At the r²SCAN shifted to the HSE06 gap level, cubic F6K2NaTl (space group Fm-3m, #225) shows a threshold energy for direct absorption of 10 per micrometer of 6.63 eV, an absorption coefficient at 589 nm from direct transitions of 0.00 per μm and a maximum theoretical PV efficiency for a 0.5-micrometer-thick absorber (direct absorption only) of 0.0 %.
At the r²SCAN shifted to the HSE06 gap level, cubic F8MgRb6 (space group Fm-3m, #225) shows a threshold energy for direct absorption of 10 per micrometer of 9.24 eV, an absorption coefficient at 589 nm from direct transitions of 0.00 per μm and a maximum theoretical PV efficiency for a 0.5-micrometer-thick absorber (direct absorption only) of 0.0 %.
At the r²SCAN shifted to the HSE06 gap level, cubic AsO6ScSr2 (space group Fm-3m, #225) shows a threshold energy for direct absorption of 10 per micrometer of 6.60 eV, an absorption coefficient at 589 nm from direct transitions of 0.00 per μm and a maximum theoretical PV efficiency for a 0.5-micrometer-thick absorber (direct absorption only) of 0.0 %.
At the r²SCAN+U+rVV10 shifted to the HSE06 gap level, cubic Br6CrNaRb2 (space group Fm-3m, #225) shows a threshold energy for direct absorption of 10 per micrometer of 3.45 eV, an absorption coefficient at 589 nm from direct transitions of 0.00 per μm and a maximum theoretical PV efficiency for a 0.5-micrometer-thick absorber (direct absorption only) of 2.8 %.